{"formula": "Bi2O2S", "sg": "Pnnm, #58", "case": "(100)-plane biaxial strain: +1.5%", "xc": "DFT (PBEsol)", "effective mass of electrons [mₑ]": 0.19}
{"formula": "InLu2(10-10)", "sg": "P63/mmc, #194", "case": "terminated by half a layer of Lu, with LuIn beneath", "xc": "r2SCAN meta-GGA", "work function φ [eV]": 3.30}
{"formula": "NaP", "sg": "P212121, #19", "xc": "r2SCAN meta-GGA", "vibrational free energy at 50 K [meV atom⁻¹]": 36, "vibrational free energy at 100 K [meV atom⁻¹]": 33, "vibrational free energy at 200 K [meV atom⁻¹]": 15, "vibrational free energy at 298 K [meV atom⁻¹]": -12, "vibrational free energy at 600 K [meV atom⁻¹]": -138, "vibrational free energy at 1000 K [meV atom⁻¹]": -364}
{"formula": "Lu3Ti13C8", "sg": "R-3m", "xc": "r2SCAN meta-GGA", "density [g/cm^3]": 5.93, "energy relative to competing phases [meV atom⁻¹]": 123, "cohesive energy [eV/atom]": 6.25, "electronic density of states at the Fermi level N(EF) [per eV per atom]": 0.59}
{"formula": "Nb2Li8O9", "sg": "P-1, #2", "case": "Ti substitutional on Nb, Wyckoff site 2i, x = 0.14, y = 0.12, z = 0.86", "xc": "r2SCAN with HSE06 band edges", "remark": "further charges may be stable", "(-1/+1) level relative to the valence band maximum [eV]": 1.11, "(-1/+1) level's depth below the conduction band minimum [eV]": 3.83}
{"formula": "ZrCe2K3Se6", "sg": "C2/m, #12", "xc": "HSE06 hybrid DFT", "calculated lowest direct bandgap [eV]": 0.62}
{"formula": "CdCN2", "sg": "I-4m2, #119", "xc": "DFT-LDA", "formation energy from the elements [eV/atom]": 0.01}
{"formula": "garnet-type Cr2Li3Na3F12", "xc": "r2SCAN+U", "remark": "without LO-TO splitting", "highest phonon wavenumber at q = 0 (without LO–TO splitting) [cm⁻¹]": 628}
{"formula": "RhNi4Ti", "sg": "P6/mmm, #191", "xc": "r2SCAN meta-GGA", "position of the reflectivity dip [nm]": 480, "reflectance at the dip minimum [%]": 62}
{"formula": "ScPo(01-15)", "sg": "R-3m, #166", "xc": "r2SCAN meta-GGA", "surface energy σ [J/m2]": 0.53}
{"formula": "Pt2CuS4", "sg": "P2/m, #10", "xc": "r2SCAN meta-GGA", "r²SCAN energy gap without spin-orbit interaction [eV]": 0.26}
{"formula": "AlZr3C3", "sg": "P63/mmc, #194", "xc": "r2SCAN meta-GGA", "G-modulus [GPa]": 119, "Young's modulus E [GPa]": 295}
{"formula": "Hg2Sr3Sb4", "sg": "C2/m, #12", "xc": "r2SCAN+rVV10", "real part of the dielectric constant at a wavelength of 633 nm": 16, "imaginary dielectric function ε2(633 nm)": 15}
{"formula": "Ru(10-11)", "case": "4.1 Å slab", "xc": "r2SCAN+D3(BJ)-ATM", "density of states within about 0.2 eV of the Fermi energy [states/eV per atom]": 1.082}
{"formula": "Ta2CdBa3O9", "sg": "P-3m1, #164", "case": "H interstitial defect", "xc": "HSE06 hybrid DFT", "(-1/+1) level relative to the valence band maximum [eV]": 4.02, "(-1/+1) level's depth below the conduction band minimum [eV]": 1.08}
{"formula": "α-MoMnO4", "sg": "C2/m, #12", "case": "double counting: following, bands: r2scan, kelvin: 600", "xc": "r2SCAN+DMFT at 600 K", "magnetic-ion contribution to the states at the poorer edge of the DMFT gap (0 if there is no gap or a wide band sets it) [%]": 2}
{"formula": "SrPdGa", "sg": "P-6m2", "xc": "r2SCAN meta-GGA", "imaginary part of the interband dielectric function at 3 eV": 5.9, "imaginary part of the interband dielectric function at 5 eV": 2.2}
{"formula": "MgHfSe3", "sg": "P6322", "xc": "r2SCAN meta-GGA", "total magnetic moment per atom [μB per atom]": 0.00}
{"formula": "PtBaGe(1 0 0)", "sg": "P213, #198", "case": "Ge-terminated, with Ba beneath", "xc": "r2SCAN meta-GGA", "work function φ [eV]": 3.03}
{"formula": "InAlSe3", "sg": "Cmc21", "xc": "r2SCAN+rVV10 shifted to the HSE06 gap", "zero-frequency electronic refractive index": 2.63, "ε_inf": 6.93, "refractive index n (λ = 589 nm)": 2.95, "optical anisotropy Δn in the long-wavelength limit": 0.087, "birefringence Δn at 589 nm": 0.048, "optical absorption edge at 1 μm⁻¹ (direct transitions only) [eV]": 2.22}
{"formula": "Bi4Rh2Mg(10-11)", "sg": "R-3m, #166", "case": "7.7 Å slab", "xc": "r2SCAN meta-GGA", "calculated band gap [eV]": 0.00}
{"formula": "Sr3PbSe4", "sg": "P4/mmm", "case": "+1% biaxial strain in the (001) plane, other dimensions held", "xc": "HSE06 hybrid DFT", "calculated band gap [eV]": 1.82}
{"formula": "Nd2O2Se", "sg": "P-3m1, #164", "case": "CB electrons", "xc": "r2SCAN+SOC", "Seebeck coefficient S at T = 600 K and doping concentration 1e+18 cm⁻³ [uV/K]": -583, "Seebeck coefficient S at T = 600 K and doping concentration 1e+19 cm⁻³ [uV/K]": -386, "Seebeck coefficient S at T = 600 K and doping concentration 1e+20 cm⁻³ [uV/K]": -198, "Seebeck coefficient S at T = 600 K and doping concentration 1e+21 cm⁻³ [uV/K]": -63}
{"formula": "ordered ScSi1.5Ge0.5", "sg": "R-3m, #166", "xc": "MACE-MPA-0 (machine-learned potential)", "formation energy from the elements [eV/atom]": -0.28}